{"formula": "CeRuCr", "sg": "Imma", "xc": "DFT (PBEsol)", "remark": "not the ground state; doubtful", "cell volume [Å³]": 197.4, "number of formula units Z": 4}